Calculated properties

- SrZrO3 (Pnma): MACE-MPA-0 (machine-learned potential) volume of the unit cell 287.3 Å³, number of atoms in the cell 20, volume per atom 14.36 Å³
- NbV3O10 (#75): r2SCAN+U volume of the unit cell 178.6 Å³, number of atoms in the cell 14
- Sr3SiSe (#156): DFT (PBE) volume of the unit cell 176.8 Å³, number of atoms in the cell 5
- rock-salt NaF (Fm-3m): DFT (PBEsol) volume of the unit cell 99.17 Å³, number of formula units Z 4, volume per atom 12.40 Å³
- ErMg8 (P3m1): DFT (r2SCAN) volume of the unit cell (Z = 4) 853.9 Å³
- Sc3GaC (Pm-3m): RPBE volume of the unit cell 92.48 Å³, number of formula units Z 1
- Ti3Mo2 (#166): DFT (r2SCAN) volume of the unit cell (hexagonal axes, Z = 3) 243.0 Å³
- IrB3 (#187): PET-OMAD-S (machine-learned potential) volume of the unit cell (Z = 1) 33.69 Å³